First-principles data

PET-OMat-S (machine-learned potential) run on CaLaPd2Sb2 [P-3m1] finished: cell volume (Z = 1) = 151.6 Å³
SevenNet-0 (machine-learned potential) run on CoRh2 [Fm-3m] finished: cell volume = 178.6 Å³, number of atoms in the cell = 12
HSE06 run on Ba2PtCuSb2 [P-6m2] finished: cell volume (6 atoms) = 178.0 Å³, volume per atom = 29.66 Å³
r2SCAN run on Ca3Mg2Pt3In [Amm2] finished: cell volume = 392.9 Å³, number of formula units Z = 2, volume per atom = 21.83 Å³
HSE06 run on La3CuSiS7 [P63] finished: cell volume = 539.7 Å³, number of atoms in the cell = 24
PBEsol run on MgZrCoRh [P-42m] finished: cell volume = 242.1 Å³, number of atoms in the cell = 16
PBEsol run on CaMgSb2 [Pmmn] finished: cell volume = 212.9 Å³, number of formula units Z = 2
r2SCAN+rVV10 run on vanadium monotelluride (VTe) [P4/nmm] finished: cell volume (Z = 2) = 101.8 Å³
PBEsol+D3(BJ)-ATM run on In2Al2PAs3 [P-4m2] finished: cell volume = 192.7 Å³, number of atoms in the cell = 8, volume per atom = 24.08 Å³
LDA run on Na2InAlS4 [I-4] finished: cell volume = 372.1 Å³, number of formula units Z = 2
r2SCAN run on Mg2Pd5P2 [P4/mmm] finished: cell volume (Z = 1) = 137.7 Å³
MACE-MPA-0 (machine-learned potential) run on MnCo3 [Pmmm] finished: cell volume (Z = 1) = 44.72 Å³, volume per atom = 11.18 Å³
vdW-DF-C09 run on TaNbW2Se8 [P-6m2] finished: cell volume = 250.0 Å³, number of formula units Z = 1
B1WC run on elemental silicon-III finished: cell volume (16 atoms) = 286.1 Å³
PBEsol run on InGaPSb [P3m1] finished: cell volume = 323.5 Å³, number of atoms in the cell = 12
PBE run on GaHg [P213] finished: cell volume (8 atoms) = 186.0 Å³, volume per atom = 23.26 Å³